## Na2Cr2VTe6 in No. 12
r²SCAN+rVV10 results
Cr magnetic moment: 3.12 μB
V magnetic moment: 1.94 μB

## Y2ScGa2 in No. 127
DFT (r2SCAN) results
electric field gradient (EFG) V_zz at yttrium nuclei: 3.77 ×10²¹ V/m²
EFG asymmetry parameter η at the Y site: 0.81
electric field gradient (EFG) V_zz at scandium nuclei: 2.93 ×10²¹ V/m²
EFG asymmetry parameter η at the Sc site: 0.00
Sc quadrupolar coupling magnitude: 15.6 MHz
frequency of the uppermost Sc NQR line: 3.34 MHz

## HgHBr in No. 1
HSE06+D3(BJ) results
lowest ω_opt(Γ) (< 0 if imaginary): -31.28 1/cm

## hexagonal Al4SiC4
DFT (r2SCAN) results
frequency of the most intense IR-active phonon: 476 1/cm
intensity of the strongest infrared line: 3408 km/mol
infrared intensity sum: 13571 km/mol
highest LO frequency of the IR-active modes: 913 1/cm